First-principles data

optB88-vdW predicts that iron monoboride (P-6m2) has a unit-cell volume of 16.61 Å³ and a number of formula units Z of 1.
DFT-r2SCAN gives VPdS2 (P-6m2) a unit-cell volume (4 atoms) of 63.67 Å³.
DFT-r2SCAN gives HgHf(BO3)2 (R-3) a unit-cell volume (hexagonal axes, 30 atoms) of 337.2 Å³.
DFT-r2SCAN predicts that UBN (Cmcm) has a unit-cell volume of 136.7 Å³ and a number of formula units Z of 4.
PET-OMAD-S (machine-learned potential) predicts that B5Al2P4As3 (R3m) has a unit-cell volume (hexagonal axes) of 615.1 Å³ and a number of atoms in the cell of 42.
r²SCAN+rVV10 gives InBi4F (P-3m1) a unit-cell volume of 373.9 Å³, a number of formula units Z of 2 and a volume per atom of 31.16 Å³.
DFT-r2SCAN gives SrNiSnGe2 (I4mm) a unit-cell volume of 209.0 Å³ and a number of formula units Z of 2.
DFT-r2SCAN gives L10 CrPt a unit-cell volume of 28.58 Å³, a number of atoms in the cell of 2 and a volume per atom of 14.29 Å³.
DFT-r2SCAN gives InSn2Te3 (P-3m1) a unit-cell volume (6 atoms) of 189.2 Å³ and a volume per atom of 31.53 Å³.
r²SCAN+rVV10 gives YZn6Ga2 (P4/mmm) a unit-cell volume of 144.6 Å³ and a number of atoms in the cell of 9.
MACE-MPA-0 (machine-learned potential) gives Ga3Al2P3As2 (Imm2) a unit-cell volume of 436.8 Å³ and a number of atoms in the cell of 20.
DFT-r2SCAN predicts that In3NPAs (P3m1) has a unit-cell volume of 138.0 Å³ and a number of formula units Z of 1.